r²SCAN run on ZnMo2O7 (P21) finished: largest Pockels coefficient = 4.39 pm/V, largest n3r = 27.3 pm/V, largest n3r over the permittivity along the field = 3.08 pm/V
r²SCAN run on ScGeTaO6 (P42nm) finished: largest Pockels coefficient = 4.76 pm/V, largest n3r = 52.0 pm/V, largest n3r over the permittivity along the field = 2.51 pm/V
r²SCAN run on HfO2 (Pca21) finished: largest Pockels coefficient = 6.53 pm/V, largest n3r = 64.8 pm/V, largest n3r over the permittivity along the field = 2.94 pm/V
r²SCAN run on CsCdPO4 (P21) finished: largest Pockels coefficient = 1.12 pm/V, largest n3r = 5.07 pm/V, largest n3r over the permittivity along the field = 0.73 pm/V
r²SCAN run on AgTaWO6 (R3, rhombohedral) finished: largest Pockels coefficient = 56.3 pm/V, largest n3r = 762 pm/V, largest n3r over the permittivity along the field = 15.0 pm/V
r²SCAN run on GeSiON2 (P21) finished: largest Pockels coefficient = 1.03 pm/V, largest n3r = 6.80 pm/V, largest n3r over the permittivity along the field = 0.98 pm/V
r²SCAN and r²SCAN+rVV10 run on gallium(II) sulfide (GaS) (R3m, rhombohedral) finished: largest Pockels coefficient = 1.86 pm/V, largest n3r = 30.1 pm/V, largest n3r over the permittivity along the field = 3.21 pm/V
r²SCAN run on Sc2(SeO3)3·3H2O (R3c, rhombohedral) finished: largest Pockels coefficient = 4.75 pm/V, largest n3r = 25.8 pm/V, largest n3r over the permittivity along the field = 3.28 pm/V
r²SCAN run on Na5Nd4Ge4O16F (I-4) finished: largest Pockels coefficient = 0.68 pm/V, largest n3r = 3.82 pm/V, largest n3r over the permittivity along the field = 0.24 pm/V
r²SCAN and r²SCAN+rVV10 run on InPSe2S2 (C2, monoclinic) finished: largest Pockels coefficient = 8.55 pm/V, largest n3r = 125 pm/V, largest n3r over the permittivity along the field = 13.7 pm/V
r²SCAN run on gallium niobate (GaNbO4) (C2/m, monoclinic) finished: largest Pockels coefficient = 0.00 pm/V, largest n3r = 0.00 pm/V, largest n3r over the permittivity along the field = 0.00 pm/V
r²SCAN run on BaAlBO4 (Cm, monoclinic) finished: largest Pockels coefficient = 6.25 pm/V, largest n3r = 30.6 pm/V, largest n3r over the permittivity along the field = 2.75 pm/V
r²SCAN and r²SCAN+rVV10 run on ZnAlSbTe (R3m, rhombohedral) finished: largest Pockels coefficient = 3.29 pm/V, largest n3r = 88.6 pm/V, largest n3r over the permittivity along the field = 8.05 pm/V
r²SCAN run on Ca2GeP2 (Cmc21) finished: largest Pockels coefficient = 3.36 pm/V, largest n3r = 114 pm/V, largest n3r over the permittivity along the field = 6.07 pm/V
r²SCAN run on benitoite-type BaSnSi3O9 finished: largest Pockels coefficient = 1.01 pm/V, largest n3r = 4.66 pm/V, largest n3r over the permittivity along the field = 0.65 pm/V
r²SCAN run on Ba3Zn3(TeO6)(PO4)2 (P321, trigonal) finished: largest Pockels coefficient = 1.24 pm/V, largest n3r = 6.85 pm/V, largest n3r over the permittivity along the field = 0.63 pm/V